Simulation summary

Compound; Symmetry; Functional; Remark; Result
Ba3Sb4O; P21/c; r2SCAN+rVV10; -; "oxygen electric field gradient (V_zz) 0.75 ×10²¹ V/m²; asymmetry parameter of the electric field gradient at O 0.13; unsigned quadrupole coupling constant (QCC) of O 0.466 MHz; highest-frequency O NQR line 0.139 MHz"
PdPtZr2; Pmn2_1; r2SCAN; -; DOS(E_F) 0.66 per eV per atom
FeB2; P63/mmc; r2SCAN; metallic, and in good metals electrons carry most of the heat; "K/G 1.38; longitudinal sound velocity v_L 9.57 km/s; speed of sound (transverse waves) 5.80 km/s; average acoustic velocity 6.41 km/s; T_Debye 972 K; κ_L,min 3.1 W/(m K)"
Sc5NiZn4; P4/mmm; r2SCAN; -; "elastic tensor component C11 131 GPa; elastic tensor component C12 66.4 GPa; elastic tensor component C13 68.5 GPa; elastic tensor component C33 123 GPa; elastic tensor component C44 64.5 GPa; elastic tensor component C66 69.8 GPa"